Calculated properties

the (110) Rh2CuZn3 surface in Cmmm, no. 65 was studied in r2SCAN+rVV10, where its vacuum work function equals 4.40 eV.
Within r2SCAN shifted to the HSE06 gap + spin-orbit coupling, Fr2SnAt2Cl2 in I4/mmm is found to have a long-wavelength refractive index of 2.18, an ε_inf of 4.77, a refractive index at 589 nm of 2.45, an optical birefringence (λ → ∞) of 0.227, a Δn at 589 nm of 0.334 and a direct-transition absorption onset at α = 1 × 10⁴ cm⁻¹ of 1.72 eV.
Gd4IrIn in F-43m, no. 216 was studied in DFT (r2SCAN), where its EFG V_zz (In) equals 9.74 ×10²¹ V/m², its asymmetry parameter of the electric field gradient at In equals 0.00, its magnitude of the In quadrupole coupling constant equals 182 MHz and its highest In NQR frequency equals 30.3 MHz.
Y2Ir4InSn3 in P-4m2, no. 115 was studied in DFT (r2SCAN), where its volume-specific absorption cross-section σ_abs/V of a small sphere in H₂O (400–700 nm) equals 18 μm²/μm³ and its volume-specific absorption cross-section σ_abs/V of a small sphere in H₂O (700–1350 nm) equals 6.5 μm²/μm³.
Within DFT (r2SCAN), the Mössbauer signal from 121Sb nuclei in AcRhSbO6 in P-31c, no. 163 is found to have a Sb isomer shift δ (vs. InSb) of 6.96 mm/s.
A nearest-neighbor Ge_C–B_C pair in cubic diamond (C) was studied in hybrid DFT (HSE06), where its net spin magnetic moment m_s at defect charge +1 equals 0 μB, its net spin magnetic moment m_s at defect charge 0 equals 1 μB and its net spin magnetic moment m_s at defect charge -1 equals 0 μB.
Within G₀W₀@r2SCAN, Sb3Te2S2 in C2/m is found to have a G0W0 quasiparticle lifetime of electrons 2 eV above the Fermi level of 6.0 fs, an electron λ_inel (2 eV, G₀W₀) of 3.6 nm, an electron λ_inel (5 eV, G₀W₀) of 1.5 nm, a G0W0 quasiparticle lifetime of holes 2 eV below the Fermi level of 13.0 fs and an inelastic mean free path (IMFP) of 2 eV holes from G₀W₀ of 5.3 nm.
Mg2In3Sn3 in Pmmm, no. 47 was studied in DFT (r2SCAN), where its bulk resistivity times mean free path along the axis where the product is largest equals 11.6 ×10⁻¹⁶ Ω m².
Within r2SCAN with HSE06 band edges, N on O's site in Pb3ZrTi2O9 in Cm (site 4b at 0.2 0.25 -0.03, in the growth that favours it most) is found to have a defect formation energy with E_F halfway between the VBM and CBM of 2.52 eV.
NaCo2As3O10 in P-1 was studied in r2SCAN+U, where its mean Na Bader volume equals 9.1 Å³, its mean Co Bader volume equals 9.3 Å³, its mean As Bader volume equals 7.6 Å³ and its mean O Bader volume equals 14.9 Å³.
Within mBJ, ordered RbMg0.5Cd0.5As in P-4m2, no. 115 (same cell size and shape as K2MgCdAs2) is found to have a theoretical lowest direct bandgap of 1.744 eV.
AuSb3S in P2_1/m, no. 11 was studied in r2SCAN+rVV10, where its number of 5d electrons per gold atom in filled states equals 9.5, its gold 5d band centre (filled states only, Fermi level at zero) equals -5.63 eV, its number of 5s electrons per antimony atom in filled states equals 1.8, its antimony 5s band centre (filled states only, Fermi level at zero) equals -9.26 eV, its number of 5p electrons per antimony atom in filled states equals 3.1 and its antimony 5p band centre (filled states only, Fermi level at zero) equals -3.57 eV.
HfPt9Sn2 in P4/mmm, no. 123 was studied in DFT (r2SCAN), where its asymmetry parameter of the electric field gradient at Hf equals 0.00, its EFG V_zz (Sn) equals 1.44 ×10²¹ V/m² and its asymmetry parameter of the electric field gradient at Sn equals 0.00.
RbLiMoCl6 in C2, no. 5 was studied in hybrid DFT (HSE06), where its largest unsigned sphere-projected magnetic moment among molybdenum sites equals 1.39 μB.
NaPd2Si2 in I4/mmm, no. 139 was studied in DFT (r2SCAN), where its bulk elastic modulus equals 101 GPa.
FePt6Zn5 in Immm, no. 71 was studied in DFT (r2SCAN), where its theoretical electronic band gap equals 0.00 eV.
Within DFT (r2SCAN), the Br_Se defect (next to 1 La, 3 Na and 2 Y) in Na2LaYSe4 in P2/m, no. 10 (1 out of 16) is found to have a lattice constant a of 7.362 angstrom, a unit-cell edge length b of 4.241 angstrom, a unit-cell edge length c of 7.347 angstrom, a mean dopant-site bond length (CN = 6) of 3.126 angstrom and a volume change per atom of -0.244 %.
Within DFT (r2SCAN), MgPdPtZn in F-43m, no. 216 is found to have a mean atomic volume of 14.7 Å³/atom.
Within r2SCAN+rVV10, amorphous Ge38Sb6Te29Se27 (remark: a learned potential made the glass) is found to have a harmonic vibrational heat capacity per unit mass at 500 K of 0.264 J g⁻¹ K⁻¹ and a harmonic vibrational heat capacity per unit mass at 600 K of 0.265 J g⁻¹ K⁻¹.
the (100) betaI-Li2CoSiO4 surface (terminated by LiCoO2 over SiO) was studied in r2SCAN+U, where its surface energy γ equals 1.00 J/m^2.
SrMnTeO6 in P312, no. 149 (for T = 300 K) was studied in r2SCAN+U, where its median group speed of heat-carrying modes in the direction of poorest heat conduction equals 1.8 km s⁻¹ and its median τ_ph (heat carriers, lowest-κ direction) equals 15 ps.
Within r2SCAN+rVV10 with HSE06 band edges, the Co_Sc defect in YScSe3 in C2/m, no. 12 (2a position with (x, y, z) = (0, 0, 0)) is found to have an E(0/-) - E_VBM of 0.56 eV, an E_CBM - E(0/-) of 0.88 eV, an E(-/2-) - E_VBM of 1.41 eV and an E_CBM - E(-/2-) of 0.03 eV.
Within DFT (r2SCAN), Ba2CaCu4O8 in Cmmm (remark: metallic, and in good metals electrons carry most of the heat) is found to have a ratio of bulk to shear moduli (K/G) of 2.59, a longitudinal sound velocity of 5.33 km s⁻¹, a speed of sound (transverse waves) of 2.69 km s⁻¹, a mean sound velocity v_m of 3.02 km s⁻¹, a Debye characteristic temperature of 378 K and a glass limit of κ_lat of 1.1 W/(m K).
BaThI6 in Cc, no. 9 was studied in r2SCAN+rVV10, where its magnitude of the Th quadrupole coupling constant equals 588 MHz and its highest Th NQR frequency equals 161 MHz.
MgLu2SiO6 in R-3, no. 148 was studied in DFT (r2SCAN), where its highest zone-center phonon frequency of the computed cell equals 782.2 cm^-1.
Within DFT (r2SCAN), the (11-20) surface of YbCo2Al9 in P6/mmm (no spin) is found to have a surface energy γ of 1.49 J/m^2.
La3RhPdPtSn3 in P-6, no. 174 was studied in DFT (r2SCAN), where its elastic modulus c11 equals 147 GPa, its elastic modulus c12 equals 56.4 GPa, its elastic modulus c13 equals 76.3 GPa, its elastic modulus c33 equals 160 GPa and its elastic modulus c44 equals 49.5 GPa.
CuAlOTe in P4/nmm was studied in DFT (r2SCAN), where its logarithmic volume derivative of the magnetic moment equals 2.08 and its K equals 68.2 GPa.
CeYGa3 in Cmcm was studied in DFT (r2SCAN), where its intraband plasma frequency equals 2.29 eV, its root-mean-square Fermi velocity equals 2.94 ×10⁵ m/s, its resistivity–mean free path product (ρλ) equals 30.7 ×10⁻¹⁶ Ω m², its minimum unscreened plasma frequency equals 1.55 eV, its maximum Drude plasma frequency equals 3.06 eV and its product of resistivity and electron mean free path along the most favourable axis equals 18.3 ×10⁻¹⁶ Ω m².
Within r2SCAN + spin-orbit coupling, Zr2FeGe2 in P4/mbm, no. 127 is found to have a local orbital moment on Fe for spin quantisation along the c axis of 0.059 μB.
The v_P defect in AlGeP in P3m1, no. 156 (on the 1c lattice site with fractional coordinates 2/3, 1/3, 0.41) was studied in r2SCAN with HSE06 band edges, where its zero-phonon line for hole capture in charge state -1 equals 0.70 eV, its lattice relaxation energy for hole capture by the -1 charge state equals 0.39 eV, its mean energy of the phonons coupled to hole capture by a centre of charge -1 equals 22 meV, its lower bound to the Huang-Rhys S factor for hole capture at a centre in charge state -1 equals 18.1 and its classical NMP hole-capture barrier (initial charge state -1) equals 0.06 eV.
TaS3 in C2/m, no. 12 was studied in r2SCAN+rVV10, where its formation enthalpy equals -0.96 eV/atom.